DFT results

Nb$_3$Ir$_4$Zn (space group P4/mmm) / DFT (r2SCAN) (remark: metallic, and in good metals electrons carry most of the heat) / B/G ratio 2.60 / longitudinal speed of sound 5.08 km s⁻¹ / transverse sound velocity 2.56 km s⁻¹ / average sound speed v$_{avg}$ 2.87 km s⁻¹ / Debye temperature (Θ$_D$) 344 K / glass limit of κ$_{lat}$ 0.92 W/mK